First-principles data

Al2GeZr (No. 139) | GGA-PBEsol | magnetic moment per formula unit: 0.00 μB